Computed values

[r2SCAN+rVV10] RbAu4Sb12 (Im-3): calculated band gap = 0.00 eV